{"compound": "BaLa2Co3O9", "space_group": "P-1", "method": "r²SCAN+U", "barium electric field gradient (V_zz) [×10²¹ V/m²]": 6.30, "electric field gradient asymmetry η at the barium nucleus": 0.25, "unsigned quadrupole coupling constant (QCC) of Ba [MHz]": 35.9, "max. NQR freq. (Ba) [MHz]": 18.1}
{"compound": "Zr2Fe2Ni5", "space_group": "C2/m", "method": "r2SCAN", "zirconium electric field gradient (V_zz) [×10²¹ V/m²]": 4.27, "electric field gradient asymmetry η at the zirconium nucleus": 0.12, "unsigned quadrupole coupling constant (QCC) of Zr [MHz]": 18.2, "max. NQR freq. (Zr) [MHz]": 5.44, "iron electric field gradient (V_zz) [×10²¹ V/m²]": -5.98, "electric field gradient asymmetry η at the iron nucleus": 0.17}
{"compound": "La3Mg2Pt3", "space_group": "P63/mcm", "method": "r2SCAN", "lanthanum electric field gradient (V_zz) [×10²¹ V/m²]": 8.14, "electric field gradient asymmetry η at the lanthanum nucleus": 0.67, "unsigned quadrupole coupling constant (QCC) of La [MHz]": 40.5, "max. NQR freq. (La) [MHz]": 8.27, "magnesium electric field gradient (V_zz) [×10²¹ V/m²]": -0.14, "electric field gradient asymmetry η at the magnesium nucleus": 0.00}
{"compound": "Ti3Rh2Zn", "space_group": "P4/mmm", "method": "r2SCAN", "rhodium electric field gradient (V_zz) [×10²¹ V/m²]": -4.07, "electric field gradient asymmetry η at the rhodium nucleus": 0.00, "zinc electric field gradient (V_zz) [×10²¹ V/m²]": 0.84, "electric field gradient asymmetry η at the zinc nucleus": 0.00, "unsigned quadrupole coupling constant (QCC) of Zn [MHz]": 2.48, "max. NQR freq. (Zn) [MHz]": 0.745}
{"compound": "double perovskite Ca2FeWO6", "method": "r²SCAN+U", "tungsten electric field gradient (V_zz) [×10²¹ V/m²]": 6.01, "electric field gradient asymmetry η at the tungsten nucleus": 0.57}
{"compound": "Pt4B", "space_group": "I41/amd", "method": "r2SCAN", "boron electric field gradient (V_zz) [×10²¹ V/m²]": 1.41, "electric field gradient asymmetry η at the boron nucleus": 0.00, "unsigned quadrupole coupling constant (QCC) of B [MHz]": 1.38, "max. NQR freq. (B) [MHz]": 0.692}
{"compound": "FrBrCl", "space_group": "I4/mmm", "method": "r²SCAN+rVV10", "chlorine electric field gradient (V_zz) [×10²¹ V/m²]": 8.77, "electric field gradient asymmetry η at the chlorine nucleus": 0.00, "unsigned quadrupole coupling constant (QCC) of Cl [MHz]": 17.3, "max. NQR freq. (Cl) [MHz]": 8.66}
{"compound": "LaPt5", "space_group": "P6/mmm", "method": "r2SCAN", "lanthanum electric field gradient (V_zz) [×10²¹ V/m²]": 14.6, "electric field gradient asymmetry η at the lanthanum nucleus": 0.00, "unsigned quadrupole coupling constant (QCC) of La [MHz]": 72.9, "max. NQR freq. (La) [MHz]": 15.6}
{"compound": "RbLiPbO2", "space_group": "C2/m", "method": "r²SCAN+rVV10", "rubidium electric field gradient (V_zz) [×10²¹ V/m²]": -8.07, "electric field gradient asymmetry η at the rubidium nucleus": 0.32, "unsigned quadrupole coupling constant (QCC) of Rb [MHz]": 26.1, "max. NQR freq. (Rb) [MHz]": 13.2, "lithium electric field gradient (V_zz) [×10²¹ V/m²]": 0.152, "electric field gradient asymmetry η at the lithium nucleus": 0.64}
{"compound": "Gd3YV4O16", "space_group": "C222", "method": "r2SCAN", "yttrium electric field gradient (V_zz) [×10²¹ V/m²]": 3.77, "electric field gradient asymmetry η at the yttrium nucleus": 0.13}
{"compound": "Cd4Al6PoO12", "space_group": "I-43m", "method": "r2SCAN", "cadmium electric field gradient (V_zz) [×10²¹ V/m²]": 0.78, "electric field gradient asymmetry η at the cadmium nucleus": 0.00, "aluminum electric field gradient (V_zz) [×10²¹ V/m²]": 0.61, "electric field gradient asymmetry η at the aluminum nucleus": 0.00, "unsigned quadrupole coupling constant (QCC) of Al [MHz]": 2.16, "max. NQR freq. (Al) [MHz]": 0.647}
{"compound": "KSn2(PO4)3", "space_group": "R-3", "method": "r2SCAN", "phosphorus electric field gradient (V_zz) [×10²¹ V/m²]": 0.63, "electric field gradient asymmetry η at the phosphorus nucleus": 0.87}
{"compound": "SrPd2Si2", "space_group": "I4/mmm", "method": "r2SCAN", "strontium electric field gradient (V_zz) [×10²¹ V/m²]": -1.43, "electric field gradient asymmetry η at the strontium nucleus": 0.00, "unsigned quadrupole coupling constant (QCC) of Sr [MHz]": 10.6, "max. NQR freq. (Sr) [MHz]": 1.76, "silicon electric field gradient (V_zz) [×10²¹ V/m²]": 1.65, "electric field gradient asymmetry η at the silicon nucleus": 0.00}
{"compound": "C5H9N2O8Y", "space_group": "C2221", "method": "r²SCAN+rVV10", "nitrogen electric field gradient (V_zz) [×10²¹ V/m²]": -5.05, "electric field gradient asymmetry η at the nitrogen nucleus": 0.48, "unsigned quadrupole coupling constant (QCC) of N [MHz]": 2.50, "max. NQR freq. (N) [MHz]": 2.17, "yttrium electric field gradient (V_zz) [×10²¹ V/m²]": 4.25, "electric field gradient asymmetry η at the yttrium nucleus": 0.76}
{"compound": "Co4Ga", "space_group": "I4/m", "method": "r2SCAN", "cobalt electric field gradient (V_zz) [×10²¹ V/m²]": 1.76, "electric field gradient asymmetry η at the cobalt nucleus": 0.67, "unsigned quadrupole coupling constant (QCC) of Co [MHz]": 17.9, "max. NQR freq. (Co) [MHz]": 3.64, "gallium electric field gradient (V_zz) [×10²¹ V/m²]": -0.08, "electric field gradient asymmetry η at the gallium nucleus": 0.00}
{"compound": "NaCuSe3", "space_group": "C2/c", "method": "r2SCAN", "sodium electric field gradient (V_zz) [×10²¹ V/m²]": 0.43, "electric field gradient asymmetry η at the sodium nucleus": 0.77, "unsigned quadrupole coupling constant (QCC) of Na [MHz]": 1.09, "max. NQR freq. (Na) [MHz]": 0.597, "copper electric field gradient (V_zz) [×10²¹ V/m²]": 4.48, "electric field gradient asymmetry η at the copper nucleus": 0.31}